formula; symmetry; method; result; observed
hexagonal lithium niobium molybdenum boride LiNbMoB6; P6_3/mmc, no. 194; r²SCAN; "G 246 GPa; Young modulus 561 GPa"; -
A15 Cr; -; r²SCAN; "G 124 GPa; Young modulus 323 GPa"; "Cr (Im-3m): Young's modulus = 279 GPa (300 K, bulk); Cr (bcc, Im-3m): shear modulus = 115.3 GPa"
orthorhombic Rb2AuBi intermetallic; Cmcm, no. 63; r2SCAN+rVV10; "G 6 GPa; Young modulus 16 GPa"; -
BaGaAlS4; P4/nbm; r2SCAN+rVV10; "G 21.2 GPa; Young modulus 53.5 GPa; Poisson's ratio ν 0.26; calculated density 3.38 g/cm^3; bulk modulus under hydrostatic loading 36.5 GPa; universal anisotropic index 0.56"; -
orthorhombic rhodium selenide RhSe2; Pnma, no. 62; r²SCAN; "G 47.9 GPa; Young modulus 124 GPa; Poisson's ratio ν 0.30; calculated density 7.34 g/cm^3; bulk modulus under hydrostatic loading 102 GPa; universal anisotropic index 0.24"; RhSe2 (pyrite, Pa-3): density = 8.03 g/cm³ (powder, experimental density)
NbNiRhIr; Pmmm; r²SCAN; "G 142 GPa; Young modulus 364 GPa; Poisson's ratio ν 0.28; calculated density 13.3 g/cm^3; bulk modulus under hydrostatic loading 272 GPa; universal anisotropic index 0.33"; -
triclinic yttrium iron tungsten oxide YFeW2O8; P-1, no. 2; r2SCAN+U; "G 52 GPa; Young modulus 138 GPa"; -
tetragonal copper gold tantalum telluride Cu2AuTaTe4; P-42m, no. 111; r2SCAN+rVV10; "G 22 GPa; Young modulus 56 GPa"; -
tetragonal scandium nitride Sc5N7; P4/mmm, no. 123; r²SCAN; "G 55 GPa; Young modulus 144 GPa"; -
LiSm2IrO6; P21/c; r²SCAN; "G 60 GPa; Young modulus 157 GPa"; -
rosenhahnite (Ca3Si3O8(OH)2); -; r²SCAN; "G 46.5 GPa; Young modulus 117 GPa; Poisson's ratio ν 0.26; calculated density 2.90 g/cm^3; bulk modulus under hydrostatic loading 79.2 GPa; universal anisotropic index 0.92"; density = 2.89 g/cm³ (rosenhahnite, directly measured)
monoclinic chromium niobium sulfide CrNb2S6; C2/m, no. 12; r2SCAN+rVV10; "G 22.7 GPa; Young modulus 57.3 GPa; Poisson's ratio ν 0.26; calculated density 4.01 g/cm^3; bulk modulus under hydrostatic loading 33.1 GPa; universal anisotropic index 8.2"; -